[DFT-PBEsol] 2H-AlP(10-10) surface, 16.7-Å-thick slab: specific surface energy = 0.88 J m-2
[r2SCAN+rVV10] Ra2PdAg(110) surface (Fm-3m): specific surface energy = 0.56 J m-2